Computed values

a model fitted to full electron-phonon transport (PBEsol, on bands fitted to HSE06's, with spin-orbit coupling) gives tetragonal AlCd2AgTe4 [No. 82] (carriers: electrons) a highest direction-averaged electron power factor (PF), modelled by a fit to full matrix elements of 9.2 μW/(cm K²). a model fitted to full electron-phonon transport (PBEsol, on bands fitted to HSE06's) predicts that tetragonal ordered ZnGe0.5Si0.5N2 [No. 82] (carriers: electrons) has a highest direction-averaged electron power factor (PF), modelled by a fit to full matrix elements of 11 μW/(cm K²). a model fitted to full electron-phonon transport (PBEsol, on bands fitted to HSE06's) predicts that orthorhombic Zn2SrO3 [No. 71] has a highest direction-averaged electron power factor (PF), modelled by a fit to full matrix elements of 2.5 μW/(cm K²). a model fitted to full electron-phonon transport (PBEsol, on bands fitted to HSE06's) predicts that argutite (GeO2) has a highest direction-averaged electron power factor (PF), modelled by a fit to full matrix elements of 5.9 μW/(cm K²).